Computed values

OsSi4P4 (P1, triclinic) (-3% uniaxial strain along [010]) was studied in DFT-r2SCAN, where its lattice parameter a equals 4.987 Å, its lattice parameter b equals 5.468 Å, its lattice constant c equals 6.211 Å, its crystallographic density D_x equals 4.739 g/cc, its ⟨d_NN⟩ equals 2.254 Å and its shortest center-to-vertex distance in the P coordination polyhedron equals 2.200 Å.
Within SevenNet-l3i5 (machine-learned potential), Pt4Cu3 (I4/mmm) (remark: without LO-TO splitting) is found to have a maximum zone-center phonon frequency (no LO-TO splitting) of 238 cm⁻¹.
Within DFT-r2SCAN, CaTi5Ag (P21/m, monoclinic) is found to have an enthalpy of formation of 0.0 eV/atom.
Within r2SCAN+rVV10, P213 PdGa(100) on Fd-3m Lu2Ti2O7(100) (remark: this method failed a lab check: work of separation) is found to have a work of separation per unit area of 0.88 J m-2.
Within DFT-r2SCAN, RbKLiAlF6 (R-3m, rhombohedral) is found to have an average net Bader charge per Rb atom of 0.91 e, an average net Bader charge per K atom of 0.90 e, an average net Bader charge per Li atom of 0.92 e, an average net Bader charge per Al atom of 2.63 e and an average net Bader charge per F atom of -0.89 e.
Within DFT-r2SCAN, AgZn7Al4 (P-3m1, trigonal) is found to have a spectral position of the reflectivity minimum of 420 nm and a reflectance at the dip minimum of 80 %.
Nb5Mo3 (P4/mmm) was studied in DFT-r2SCAN, where its frequency of the lowest Γ-point optical mode (negative values denote imaginary frequencies) equals 49.64 cm⁻¹.
CuC3N7H4 (P-1, triclinic) was studied in r2SCAN+rVV10, where its mean Bader basin volume V_Bader of Cu equals 10.5 Å³, its mean Bader basin volume V_Bader of C equals 9.5 Å³, its mean Bader basin volume V_Bader of N equals 13.6 Å³ and its mean Bader basin volume V_Bader of H equals 5.8 Å³.